Calculated properties

Ni₄MnCo₂Fe (P4̄m2, #115) | LDA (VWN) (remark: another spin order may be lower) | total spin moment 10.18 μB/formula unit
Ni₂BaP₈ (I4/mmm, #139) | r²SCAN | total spin moment 0.00 μB/formula unit
NbZr₃N₄ (Pm3̄m, #221) | r²SCAN | total spin moment 0.00 μB/formula unit
bismuth iron oxide (R3c, #161) | LDA (remark: not the ground state) | total spin moment 3.39 μB/formula unit
Ru₂TiO₇ (Pnna, #52) | r²SCAN+rVV10 | total spin moment 0.00 μB/formula unit
dilithium manganese silicate (Cmc2₁, #36) | r²SCAN+U | total spin moment 0.00 μB/formula unit
Ga₂Er₁₅Si₁₄ (Immm, #71) | r²SCAN+rVV10 (remark: 4f moments left out) | total spin moment 0.00 μB/formula unit
Mo₅K₃O₁₅ (P4/mbm, #127) | r²SCAN+U (remark: the magnetic order is undecided) | total spin moment 2.19 μB/formula unit
RhZrP (Pnma, #62) | r²SCAN+rVV10 | total spin moment 0.00 μB/formula unit
Ni₃CoFe₂ (Cmmm, #65) | LDA | total spin moment 8.77 μB/formula unit
AlScYLaO₆ (Pc, #7) | r²SCAN | total spin moment 0.00 μB/formula unit
Ta₃O₉B (Imma, #74) | HSE | total spin moment 0.00 μB/formula unit
CdHg₇Tl₂₄Br₄₀ (I4̄m2, #119) | HSEsol | total spin moment 0.00 μB/formula unit
TiGeTe₆ (C2/m, #12) | r²SCAN+D4 | total spin moment 0.00 μB/formula unit
MnTe (P42/mnm) | MS-B86bl (remark: not the ground state) | total spin moment 5.0 μB/formula unit
Ti2VMo2 (I4/mmm) | r²SCAN (remark: the magnetic order is undecided) | total spin moment 0.00 μB/formula unit
ZrSiSe₄ (Cmcm, #63) | r²SCAN+rVV10 | total spin moment 0.00 μB/formula unit
TaTiO₄ (I4₁md, #109) | r²SCAN (remark: other calculations of this phase find no net moment) | total spin moment 1.00 μB/formula unit
GaAg₂V₃O₈ (C2/m, #12) | PBE+U (remark: another spin order may be lower) | total spin moment 4.00 μB/formula unit
vanadium(III) oxyfluoride (P2₁3, #198) | r²SCAN+rVV10 | total spin moment 2.00 μB/formula unit
NbMg₁₄Y (Amm2, #38) | r²SCAN | total spin moment 0.00 μB/formula unit
Ba2PtGa (R3m) | optB86b-vdW | total spin moment 0.00 μB/formula unit
AlTi₂Zr (Cmcm, #63) | r²SCAN | total spin moment 0.00 μB/formula unit
1T-cobalt ditelluride | r²SCAN+rVV10 | total spin moment 0.00 μB/formula unit